First-principles data

r2SCAN gives the (011) surface of CaAuSn (Imm2) (ending in Au over Ca) a work function Φ of 2.96 eV.
r2SCAN predicts that Sr4RuNbO8 (Cmmm) has an E_hull of 13 meV atom⁻¹, a cohesive energy (E_coh) of 5.84 eV/atom and a ρ of 5.63 g/cm3.
r2SCAN predicts that MnCoRuGe (F-43m) has a Ge 4s PDOS per atom integrated over occupied states of 1.4, an occupied Ge 4s band centre relative to EF of -10.19 eV, a Ge 4p PDOS per atom integrated over occupied states of 3.1 and an occupied Ge 4p band centre relative to EF of -4.76 eV.
r2SCAN+rVV10 shifted to the HSE06 gap gives K2Sc2PuS6 (C2/m) a zero-frequency electronic refractive index of 2.25, an electronic contribution to the dielectric constant of 5.08, a refractive index at 589 nm of 2.49, a birefringence Δn at long wavelengths of 0.285, a double refraction for 589 nm light of 0.580 and a direct absorption onset at α = 1 μm⁻¹ of 2.17 eV.
r2SCAN+rVV10 gives K3Sn2Br7 (I4/mmm) a CBM effective mass of 0.26 m₀.
r2SCAN predicts that Ag2Ta2Se5S (Cm) has a V/N of 21.0 A^3/atom.
r2SCAN+rVV10 predicts that PuBr3-type DyCl3(010) with a face-centered cubic Ag(100) overlayer (remark: this method failed a lab check: work of separation) has an ideal work of separation of 0.32 J/m2.
r2SCAN gives Y6InSe3S2 (C2/m) a V/N of 24.1 A^3/atom.
r2SCAN with HSE06 band edges gives a Sr(i) center in SrBe2N2 (I4/mcm) an unpaired-spin count for q = +2 of 0.00 and an unpaired-spin count for q = +1 of 1.
r2SCAN+U predicts that Cr3TiO6 (P1) has a shear modulus of elasticity of 101 GPa and an elastic modulus of 263 GPa.
r2SCAN predicts that Ba2NiCuP2 (P-6m2) has a Drude plasma frequency of 3.07 eV, an rms Fermi velocity ⟨v_F²⟩^(1/2) of 5.33 ×10⁵ m/s, a product of resistivity and mean free path of 29.2 ×10⁻¹⁶ Ω m², a smallest principal plasma frequency of 0.26 eV, an ωp,max of 3.76 eV and a ρλ along the most favorable axis of 19.6 ×10⁻¹⁶ Ω m².
r2SCAN gives La8RhIr3Au3 (R-3m) a color coordinate L* of 72, an a* of 7, a b* value of 5 and a C*ab of 9.
HSE06 predicts that a Ni(Zn)^0 center (site 3 of 3) in Ni4AuZn3 (Pmma) (calculated in a cell of 32 atoms) has an average DOS within approximately ±0.4 eV of the Fermi level of 0.366 states/eV per atom.
r2SCAN gives ZrFeSb (F-43m) (ISPIN = 1) a V/N of 18.9 A^3/atom.
r2SCAN gives K2Zn2Si8O19 (C2) an average phonon frequency of the K atoms of 118 cm-1, an average phonon frequency of the Zn atoms of 191 cm-1, an average phonon frequency of the Si atoms of 604 cm-1 and an average phonon frequency of the O atoms of 518 cm-1.
r2SCAN predicts that IrCu3 (R-3m) has an RMS Fermi velocity vF,rms of 6.45 10⁵ m/s, an ωp (E ∥ a) of 7.05 eV, an unscreened plasma frequency along b of 7.05 eV and an ωp (E ∥ c) of 5.64 eV.
Boltzmann equation in PET-MAD, on a structure that the potential relaxed and DFT didn't gives Al4SiC4 (P63mc) (temperature: 300) an off-diagonal share of the lattice thermal conductivity at 300 K in an MLIP-based BTE calculation of 2.00 %, a relative weight of the four-phonon channel in the scattering of phonons that carry heat, from MLIP-based Boltzmann transport at 300 K of 3.0 %, a phonon mean free path at which the normalized cumulative κL reaches 0.5 (BTE with an MLFF, T = 300 K) of 26.8 nm, an aa component of the lattice thermal conductivity tensor at 300 K (phonon Boltzmann equation, ML interatomic potential) of 21.75 W/(m·K), a bb component of the lattice thermal conductivity tensor at 300 K (BTE with MLIP force constants) of 21.75 W/(m·K) and a c-axis lattice thermal conductivity at 300 K from the Boltzmann transport equation with a machine-learned potential of 13.31 W/(m·K).
PBEsol gives InGaAl2P4 (Amm2) a lowest optical phonon frequency at Γ (imaginary shown as negative) of 59.50 cm-1, an average κL at 300 K of 29.26 W/(m·K) and an isotopically pure lattice thermal conductivity κ_pure at 300 K, averaged over x, y and z of 29.55 W/(m·K).
N12 predicts that an Au(Pt) center (8-fold site) in YPt3As (I4mm) (1 of 15 replaced) has an average DOS within approximately ±0.4 eV of the Fermi level of 0.473 states/eV per atom.
r2SCAN+rVV10 predicts that hexagonal Co(0001) with a hexagonal Ti(0001) overlayer has a d_min (film–substrate) of 2.37 Å.
PBEsol predicts that Hf3TiIn (Imm2) (+3% uniaxial strain along [100]) has a lowest optical phonon frequency at Γ (imaginary shown as negative) of 52.50 cm-1.
r2SCAN+U+rVV10 gives BiMnCl6 (C2) an energy separation between the spin-up and spin-down valence band maxima of 0.33 eV and an energy of the other spin channel's band edge above the conduction band minimum of 2.74 eV.
r2SCAN predicts that YMgO(BO3) (Pnma) has a minimum boron–oxygen bond distance d_min of 1.38 Å, a minimum magnesium–oxygen bond distance d_min of 1.96 Å and a minimum yttrium–oxygen bond distance d_min of 2.16 Å.
r2SCAN gives MgRh4Si6 (I-42m) an electronic density of states at the Fermi level N(EF) of 0.11 per eV per atom.